When rock-salt barium selenide (BaSe) (at 1.5 GPa) is calculated with PET-OMAD-S (machine-learned potential), the mean coefficient of linear thermal expansion at room temperature is 13.50 ×10⁻⁶ K⁻¹, the Grüneisen constant γ at room temperature is 1.505, the Cp(300 K) is 49.78 J/(mol K) and the entropy at 298.15 K is 90.64 J/(mol K). In experiments on BaSe (cubic, Fm-3m) at ambient pressure, the standard entropy is 91 J/(mol K).